Simulation summary

r2SCAN run on ScRh5Al4 (P4/mmm) finished: reflectivity for light of wavelength 450 nm = 46 %, reflectivity for light of wavelength 550 nm = 46 %, reflectivity for light of wavelength 633 nm = 49 %, reflectivity for light of wavelength 650 nm = 49 %
r2SCAN run on ordered PdSn0.75Si0.25 (Pm) finished: reflectivity for light of wavelength 450 nm = 57 %, reflectivity for light of wavelength 550 nm = 58 %, reflectivity for light of wavelength 633 nm = 59 %, reflectivity for light of wavelength 650 nm = 58 %
r2SCAN run on Hf2Al3Si2 (C2/m) finished: reflectivity for light of wavelength 450 nm = 54 %, reflectivity for light of wavelength 550 nm = 52 %, reflectivity for light of wavelength 633 nm = 55 %, reflectivity for light of wavelength 650 nm = 55 %
r²SCAN+rVV10 run on Ba2RuAgN (P4/mmm) finished: reflectivity for light of wavelength 450 nm = 46 %, reflectivity for light of wavelength 550 nm = 47 %, reflectivity for light of wavelength 633 nm = 53 %, reflectivity for light of wavelength 650 nm = 55 %
r2SCAN run on Hf5TaRh4 (P4/mmm) finished: reflectivity for light of wavelength 450 nm = 38 %, reflectivity for light of wavelength 550 nm = 48 %, reflectivity for light of wavelength 633 nm = 59 %, reflectivity for light of wavelength 650 nm = 61 %
r2SCAN run on Mg5IrAu (P4/mmm) finished: reflectivity for light of wavelength 450 nm = 58 %, reflectivity for light of wavelength 550 nm = 63 %, reflectivity for light of wavelength 633 nm = 69 %, reflectivity for light of wavelength 650 nm = 70 %
r2SCAN run on Ca3YB24 (Cmmm) finished: reflectivity for light of wavelength 450 nm = 31 %, reflectivity for light of wavelength 550 nm = 25 %, reflectivity for light of wavelength 633 nm = 21 %, reflectivity for light of wavelength 650 nm = 20 %
r2SCAN run on BaPt2Zn (R-3m) finished: reflectivity for light of wavelength 450 nm = 41 %, reflectivity for light of wavelength 550 nm = 46 %, reflectivity for light of wavelength 633 nm = 46 %, reflectivity for light of wavelength 650 nm = 48 %